At the r2SCAN+rVV10 level, Cu(111) with a Ni3Sn4(20-1) overlayer, fit 3 shows a separation work of 2.48 J m⁻², a shortest nearest-neighbour distance across the interface of 2.42 Å and a work function of Ni3Sn4 minus that of Cu of -0.460 eV.
At the r2SCAN level, tetragonal ordered Mg0.8Zn0.2Ga in P4/mmm, no. 123 shows a real part of the relative permittivity at 633 nm of -26 and an imaginary part of the dielectric function at 633 nm of 7.1.
According to r2SCAN, hexagonal MgHf4InN2 (magnesium hafnium indium nitride) in P-6m2, no. 187 has an absorptive part of the interband relative permittivity at 0.5 eV of 60, an absorptive part of the interband relative permittivity at 0.75 eV of 36, an absorptive part of the interband relative permittivity at 1 eV of 29, an absorptive part of the interband relative permittivity at 1.25 eV of 30, an absorptive part of the interband relative permittivity at 1.5 eV of 23 and an absorptive part of the interband relative permittivity at 2 eV of 17.
According to r2SCAN, Cr3Ge on GaN(10-10) has an interface energy E_int of 2.11 J m⁻².
According to PBE0, orthorhombic CsPbI2Br in Pnma, no. 62 has a calculated bandgap energy of 3.08 eV.
According to r2SCAN, trigonal Ta3C2 (tantalum carbide) in P-3m1, no. 164 has an E_form of -0.61 eV/atom.
At the r2SCAN level, orthorhombic CaMnOS in Cmc21, no. 36 (300 K) shows a phonon thermal conductivity of 4.8 W m⁻¹ K⁻¹, a k_L (no isotope scattering) of 4.8 W m⁻¹ K⁻¹, a polycrystalline lattice thermal conductivity (100 nm grain size) of 3.3 W m⁻¹ K⁻¹, a thermal diffusivity α (lattice only) of 2.4 mm²/s, a volumetric heat capacity at constant volume of 1.99 MJ/(m³ K) and a heat-capacity-weighted anharmonic phonon linewidth as a percentage of frequency of 1.7.
At the HSE06 level, tetragonal Cu2WTe4 (copper tungsten telluride) in I-42m, no. 121 shows a calculated minimum direct band gap of 1.29 eV.
At the r2SCAN level, monoclinic Zr2CoIrSb2 (zirconium cobalt iridium antimonide) in Pm, no. 6 shows a calculated bandgap energy of 1.13 eV.
At the r2SCAN+rVV10 level, monoclinic Cs6TeI2Br2 in C2/m, no. 12 shows a NN Cs–Br separation of 3.58 Å, a NN Cs–Te separation of 3.62 Å and a NN Cs–I separation of 3.85 Å.
At the r2SCAN with HSE06 band edges level, the N_O defect in monoclinic SrAl2GeO6 in C2/c, no. 15 (8f site, fractional coordinates 0.14, 0.21, 0.7) shows a no. of unpaired electrons for defect charge +1 of 2, a no. of unpaired electrons for defect charge 0 of 1 and a no. of unpaired electrons for defect charge -1 of 0.00.
At the HSE06 level, the O 1s XPS peak of monoclinic AlTaO4 (aluminum tantalum oxide) in C2/m, no. 12 shows a BE relative to the VBM of 526.79 eV.
According to r2SCAN with HSE06 band edges, largely disordered Zn3Al on amorphous HfSiO4 with 7 O/nm² between them (remark: a learned potential made the glass; doubtful) has a hole Schottky barrier of 4.551 eV.
According to r2SCAN+rVV10, trigonal KTlPuCl6 (potassium thallium plutonium chloride) in P-31c, no. 163 has a N_V (300 K) of 4.8e+20 cm⁻³, an energy separation to the next valence band of the same spin of 0.00 eV and an energy spacing ΔE between the α- and β-spin valence-band tops of 0.06 eV.
At the PET-OMat-S (machine-learned potential) level, cubic intermetallic V6PtGa in Pm-3, no. 200 shows a lowest optical phonon frequency at Γ (imaginary shown as negative) of 112.4 1/cm.
According to r2SCAN+rVV10 with HSE06 band edges, the TiSi2(001) [Cmcm]/CdGeAs2(110) interface (remark: this method failed a lab check: a barrier's change between two metals on one substrate) has an electron Schottky barrier of -0.194 eV and a hole Schottky barrier of 0.648 eV.
According to r2SCAN, orthorhombic SbF3 in P212121, no. 19 has a shear modulus of 9.2 GPa, a Young's modulus (Y) of 22.5 GPa, a lateral contraction ratio ν of 0.22, a density ρ of 4.57 g/cc, a modulus of hydrostatic compression of 13.0 GPa and an elastic anisotropy index Aᵁ of 0.27. As measured, SbF3 (orthorhombic, Ama2) has a density of 4.379 g/cm³ (294 K).
At the r2SCAN level, MgHg3S2Te2 in R3m (+2% biaxial strain in the (0001) plane, other dimensions held) shows a lowest optical phonon frequency at Γ (imaginary shown as negative) of 17.26 1/cm.
According to PBEsol, a slab model of the (110) surface of intermetallic ScAu (approx. thickness 14 Å, Li instead of the outermost Sc) has an electronic density of states near the Fermi level (within about 0.2 eV) of 0.608 states/eV per atom.
At the HSEsol level, orthorhombic Zn3Cd2In2S8 (zinc cadmium indium sulfide) in F222, no. 22 (-3.6% biaxial strain in (001), no Poisson relaxation) (remark: without LO-TO splitting) shows an ω_max(Γ) of 367 1/cm.
At the r2SCAN level, tetragonal Si2OS3 in P-4n2, no. 118 shows a mean atomic volume of 22.5 A^3/atom.
At the r2SCAN level, hexagonal Sc2TiO (scandium titanium oxide) in P63/mmc, no. 194 shows an E_form of -1.56 eV/atom.
According to r2SCAN, DyTaO4 in P2/c has a 11 component of the elastic stiffness tensor in Voigt notation of 330 GPa, a 12 component of the elastic stiffness tensor in Voigt notation of 99.5 GPa, a 13 component of the elastic stiffness tensor in Voigt notation of 131 GPa, a 22 component of the elastic stiffness tensor in Voigt notation of 210 GPa, a 23 component of the elastic stiffness tensor in Voigt notation of 100 GPa and a 33 component of the elastic stiffness tensor in Voigt notation of 335 GPa.
At the r2SCAN, of the electrons alone, at long wavelengths level, KMg3AlSi3O10(OH)2 in P1 shows a linear birefringence of 0.038 and a refractive index (RI) of 1.573. As measured, KMg3AlSi3O10(OH)2 (phlogopite, C2/m) has a refractive index of 1.6 (natural mica). As measured, KMg3AlSi3O10(OH)2 (phlogopite, C2/m) has a size of the birefringence of 0.03.